Crystal & Space group & Method & Calculated density [g/cm^3] & Total density of states (TDOS) at E_F [per eV per atom] \\
\hline
Tl₂Ni₂VS₄ & C222, No. 21 & DFT (PBEsol) & 6.63 & 0.75 \\